## EuPdSbO6 (#163)
r²SCAN results
electric field gradient V_zz at Sb: 5.19 ×10²¹ V/m²
asymmetry parameter of the electric field gradient at Sb: 0.09
absolute value of the nuclear quadrupole coupling constant of antimony: 68.2 MHz
highest Sb NQR frequency: 20.4 MHz
electric field gradient V_zz at O: -11.8 ×10²¹ V/m²
asymmetry parameter of the electric field gradient at O: 0.65

## Heusler Ru2TiAl (Fm-3m)
r²SCAN results
net magnetization: 0.00 μ_B/atom

## Sr3Pt2Zn3 (Cmcm)
r²SCAN results
G-modulus: 19.1 GPa
modulus of elasticity in tension: 50.5 GPa
Poisson ratio: 0.32
mass per unit volume: 7.17 g/cc
bulk modulus (K): 45.9 GPa
A_U: 0.52

## Na2ZnH4 (#62)
r²SCAN shifted to the HSE06 gap results
long-wavelength refractive index: 1.77
high-frequency dielectric constant: 3.12
n(589 nm): 1.82
long-wavelength refractive-index anisotropy: 0.015
Δn(589 nm): 0.017
Abbe value: 22